First-principles data

r2SCAN gives Pd₂S (Cmcm) a net magnetic moment of 0.00 μB per atom. r2SCAN+U gives BaNiP2O7 (P-1) a net magnetic moment of 0.00 μB per atom. r2SCAN predicts that K₅Co₂O₄ (P-1) has a net magnetic moment of 0.00 μB per atom. r2SCAN predicts that Sc₂CoRh₅B₂ (P4/mbm) has a net magnetic moment of 0.00 μB per atom. r2SCAN predicts that Li₂CeAlH₈ (P-1) has a net magnetic moment of 0.08 μB per atom. r2SCAN predicts that NbMnNi₁₄ (P4/mmm) has a net magnetic moment of 0.69 μB per atom. r2SCAN predicts that TaZn (Pnma) has a net magnetic moment of 0.00 μB per atom. r2SCAN+U+rVV10 predicts that Mg3Co9Si16O39(CN)F9 (P1) (remark: the magnetic order is undecided) has a net magnetic moment of 0.35 μB per atom. HSE06 gives CrSnO₂ (P6₃/mmc) (+0.75% equibiaxial strain in (11-20)) a net magnetic moment of 0.74 μB per atom. r2SCAN+U gives Na₂V(SO₄)F₃ (P-1) a net magnetic moment of 0.00 μB per atom. HSE06+D3 gives Ta₃SI₄Cl₃ (P3m1) a net magnetic moment of 0.00 μB per atom. r2SCAN gives Mn₂FeB₂ (P4/mbm) a net magnetic moment of 1.31 μB per atom. r2SCAN gives Sc2RhAl (Fm-3m) a net magnetic moment of 0.00 μB per atom. When Fe2O3 (R-3c) is measured, the saturation moment per atom is 0.002 μB (α (hematite), in a saturating field, along perpendicular to [111], weak ferromagnetic moment of canted antiferromagnet). r2SCAN+U predicts that α-iron(III) oxide (R-3c) has a net magnetic moment of 0.00 μB per atom. r2SCAN predicts that ScRuSn₂ (P4/nmm) has a net magnetic moment of 0.00 μB per atom. r2SCAN gives Sc6RuIn3 (P21/m) a net magnetic moment of 0.00 μB per atom.